| Formula | Symmetry | Method | Remark | Bulk over shear modulus | Longitudinal sound speed [km/s] | Transverse sound speed [km/s] | Mean sound speed [km/s] | Debye temperature [K] | Minimum lattice thermal conductivity [W/(m K)] |
|---|---|---|---|---|---|---|---|---|---|
| SrCaIr2N2 | P-4m2 | r²SCAN | metallic, and in good metals electrons carry most of the heat | 2.08 | 4.87 | 2.64 | 2.94 | 337 | 0.84 |
| TbRh4B4 | P42/nmc | r²SCAN | metallic, and in good metals electrons carry most of the heat | 2.37 | 6.26 | 3.25 | 3.64 | 478 | 1.4 |
| Zr2FePd | P4/mmm | r²SCAN | metallic, and in good metals electrons carry most of the heat | 3.57 | 4.70 | 2.13 | 2.40 | 274 | 0.74 |
| Mg3TiO2(BO3)2 | Pmc21 | r²SCAN | - | 2.03 | 8.56 | 4.67 | 5.21 | 729 | 2.2 |
| ZnCN2 | I-42d | r²SCAN | - | 3.33 | 5.76 | 2.67 | 3.00 | 380 | 1.1 |
| Sr3In4Ge2 | C2/m | r²SCAN | metallic, and in good metals electrons carry most of the heat | 1.59 | 3.65 | 2.13 | 2.37 | 231 | 0.47 |
| NbV2Ru | Fm-3m | r²SCAN | metallic, and in good metals electrons carry most of the heat | 2.45 | 6.41 | 3.30 | 3.69 | 453 | 1.2 |
| Rh8Zn | I4/mmm | r²SCAN | metallic, and in good metals electrons carry most of the heat | 2.04 | 5.83 | 3.17 | 3.54 | 440 | 1.2 |
| LaY2Cu6 | P6/mmm | r²SCAN | metallic, and in good metals electrons carry most of the heat | 4.36 | 3.93 | 1.65 | 1.86 | 208 | 0.57 |
| Mg2Pd3Ga2 | C2/m | r²SCAN | metallic, and in good metals electrons carry most of the heat | 4.27 | 4.32 | 1.82 | 2.06 | 242 | 0.69 |
| ThFeAsN | P4/nmm | r²SCAN | - | 1.82 | 4.26 | 2.40 | 2.67 | 303 | 0.73 |
| La(SeO3)F | P21/c | r²SCAN | - | 2.43 | 4.35 | 2.24 | 2.51 | 302 | 0.80 |